First-principles data

We ran DFT (LDA) on As1 B1 (No. 194) and found that its cell volume (4 atoms) is 70.22 Å³.

When cesium barium bromide (CsBaBr3) (No. 62) is calculated with PET-OMat-S (machine-learned potential), the unit cell volume is 870.2 Å³, the number of formula units Z is 4 and the volume per atom is 43.51 Å³.

When strontium chromium oxide (SrCrO3) (No. 20) is calculated with r²SCAN+U, the conventional cell volume (Z = 8) is 472.0 Å³ and the volume per atom is 11.80 Å³.

We ran DFT-PBEsol on sodium molybdenum indium fluoride (NaMoIn2F6) (No. 225) and found that its cell volume (40 atoms) is 627.1 Å³.

We ran AM05 on Al4 As4 In1 Sb1 (No. 44) and found that its volume of the conventional unit cell (20 atoms) is 504.7 Å³.

When yttrium rhenium oxide (Y5Re2O12) (No. 12) is calculated with DFT-PBE, the unit cell volume (38 atoms) is 505.8 Å³.

When CsYW2O8 (P-3m1) is calculated with DFT (r2SCAN), the conventional cell volume is 257.6 Å³ and the number of atoms in the cell is 12.

We ran DFT (LDA) on As1 Br1 S1 (No. 11) and found that its unit cell volume (Z = 2) is 142.4 Å³ and its volume per atom is 23.73 Å³.

We ran PET-OMat-S (machine-learned potential) on the Mn-Fe-Co compound MnFeCo2 (No. 123) and found that its conventional cell volume is 46.85 Å³ and its number of formula units Z is 1.

We ran MACE-MPA-0 (machine-learned potential) on the Ru-Co compound RuCo8 (No. 139) and found that its unit cell volume is 203.5 Å³ and its number of atoms in the cell is 18.

We ran DFT (r2SCAN) on InGaSe3 (P63/mmc) and found that its volume of the unit cell is 249.2 Å³ and its number of formula units Z is 2.

When cesium titanium selenide (Cs4TiSe4) (No. 137) is calculated with DFT-PBE, the unit cell volume (Z = 2) is 774.2 Å³ and the volume per atom is 43.01 Å³.